At the DFT-PBE level, ordered InP<sub>0.5</sub>As<sub>0.5</sub> (R3m) shows a unit-cell volume (hexagonal axes, 12 atoms) of 336.1 Å³. At the DFT-r2SCAN level, V<sub>6</sub>MoGe<sub>6</sub> (vanadium molybdenum germanide) (P6/mmm) shows a unit-cell volume (Z = 1) of 191.4 Å³. According to mBEEF, Ga3P2As (Immm) has a unit-cell volume of 207.8 Å³, a number of formula units Z of 2 and a volume per atom of 17.32 Å³. According to DFT-PBEsol, BaSrAuAs (barium strontium gold arsenide) (F-43m) has a volume of the conventional unit cell (16 atoms) of 454.3 Å³. According to PET-OMat-S (machine-learned potential), Ba<sub>3</sub>Ge<sub>2</sub>Si<sub>2</sub> (Immm) has a volume of the conventional unit cell of 422.2 Å³ and a number of atoms in the cell of 14. According to DFT-PBEsol, TiMo2 (Fmmm) has a cell volume of 184.7 Å³ and a number of formula units Z of 4. At the DFT-r2SCAN level, Cu<sub>3</sub>Ge (copper germanide) (P6<sub>3</sub>/mmc) shows a unit cell volume of 106.2 Å³ and a number of formula units Z of 2. At the r²SCAN+rVV10 level, MoKrI3 (P-31m) shows a volume of the conventional unit cell of 424.6 Å³ and a number of atoms in the cell of 10. According to SCAN, half-Heusler ErPdSb has a volume of the conventional unit cell (Z = 4) of 269.9 Å³. According to DFT-r2SCAN, HfGe (hafnium germanide) (Fm-3m) has a volume of the unit cell of 158.1 Å³ and a number of formula units Z of 4. According to DFT-r2SCAN, Al23VTe12S24 (P1) has a conventional cell volume of 1551 Å³ and a number of atoms in the cell of 60. According to r²SCAN+rVV10, Ba3Sc2Si3Te12 (Ia-3d) has a unit-cell volume (Z = 8) of 5515 Å³ and a volume per atom of 34.47 Å³. At the DFT-r2SCAN level, CsNaS (cesium sodium sulfide) (P4/nmm) shows a unit cell volume of 183.1 Å³ and a number of formula units Z of 2. At the r²SCAN+rVV10 level, Ag2Hg2GeO5 (C2) shows a cell volume V of 602.8 Å³ and a number of atoms in the cell of 40. According to r²SCAN+rVV10, CaPb<sub>2</sub>Br<sub>5</sub>Cl (Cm) has a cell volume (Z = 2) of 580.8 Å³. According to DFT-r2SCAN, ZnPtRh2O6 (Cmmm) has a unit-cell volume (20 atoms) of 220.8 Å³.